{"formula": "barium calcium platinum boride (BaCaPt8B2)", "sg": "#191", "xc": "r²SCAN", "bulk modulus [GPa]": 171}
{"formula": "NiSrSiN", "sg": "#129", "xc": "r²SCAN", "bulk modulus [GPa]": 111}
{"formula": "Mn3Ni2Be20Al5 intermetallic", "sg": "#44", "xc": "r²SCAN", "bulk modulus [GPa]": 132}
{"formula": "Cs3Au2Br", "sg": "Immm", "xc": "PET-OMat-S (machine-learned potential)", "bulk modulus [GPa]": 8}